Simulation summary

Task: estimate the RPBE result for the (100) surface plane of monoclinic PtSe4 (space group P2_1/c, monoclinic) (remark: on (100), nearest to Se).
Answer: energy of CO2's fragments side by side in RPBE 2.67 eV